{"formula": "ZrO2", "sg": "P42/nmc", "case": "Ru on Zr's site", "xc": "HSE", "remark": "further charges may be stable", "emission width at 300 K (electron capture at charge 0) [eV]": 0.75}
{"formula": "monoclinic Ca3Al2P4 (calcium aluminum phosphide)", "sg": "C2/c", "xc": "r2SCAN+U ΔSCF, scaled to measurement", "estimated energy of Ce³⁺'s lowest 4f-5d absorption [eV]": 1.82}